DFT results

amorphous HfO1.22N0.52 in contact with SiGe; DFT (r2SCAN) (remark: a learned potential made the glass; this method failed its lab check); density of the dielectric 9.632 g cm⁻³; optical dielectric constant of the insulator 5.165
amorphous Si2Y2O7 in contact with 4H-SiC; DFT (r2SCAN) (remark: a learned potential made the glass); density of the dielectric 3.715 g cm⁻³; optical dielectric constant of the insulator 2.924
amorphous SiO1.71N0.19 in contact with WSe2 monolayer; DFT (r2SCAN) (remark: a learned potential made the glass; this method failed its lab check); density of the dielectric 2.292 g cm⁻³; optical dielectric constant of the insulator 2.270
amorphous Y0.9Ge0.1O1.55 in contact with 4H-SiC; DFT (r2SCAN) (remark: a learned potential made the glass); density of the dielectric 4.911 g cm⁻³; optical dielectric constant of the insulator 3.689
amorphous Sc2Ti2O7 in contact with MoS2 monolayer; DFT (r2SCAN) (remark: a learned potential made the glass; this method failed its lab check); density of the dielectric 3.441 g cm⁻³; optical dielectric constant of the insulator 4.305
amorphous La0.9Zr0.1O0.94N0.4 in contact with GaN; DFT (r2SCAN) (remark: a learned potential made the glass); density of the dielectric 5.691 g cm⁻³; optical dielectric constant of the insulator 4.843
amorphous Ga0.9Hf0.1O1.55 in contact with GaN; DFT (r2SCAN) (remark: a learned potential made the glass); density of the dielectric 5.548 g cm⁻³; optical dielectric constant of the insulator 3.504
amorphous Ga0.6Al0.4O1.09N0.27 in contact with Si; DFT (r2SCAN) (remark: a learned potential made the glass; this method failed its lab check); density of the dielectric 4.060 g cm⁻³; optical dielectric constant of the insulator 3.315
amorphous Ta0.7Sr0.3O2.05 in contact with Ge; DFT (r2SCAN) (remark: a learned potential made the glass; this method failed its lab check); density of the dielectric 6.343 g cm⁻³; optical dielectric constant of the insulator 3.508
amorphous In2O3 in contact with GaN; DFT (r2SCAN) (remark: a learned potential made the glass); density of the dielectric 6.76 g cm⁻³; optical dielectric constant of the insulator 4.66
amorphous Si1O1.45N0.36 on SiGe; DFT (r2SCAN) (remark: a learned potential made the glass; this method failed its lab check); density of the dielectric 2.407 g cm⁻³; optical dielectric constant of the insulator 2.474
amorphous Zr0.8Hf0.2O1.45N0.36 on SiGe; DFT (r2SCAN) (remark: a learned potential made the glass; this method failed its lab check); density of the dielectric 6.052 g cm⁻³; optical dielectric constant of the insulator 5.004